r2SCAN predicts that Mg2Cr3VS8 in R-3m (remark: without LO-TO splitting) has a highest zone-center phonon of 381 cm-1.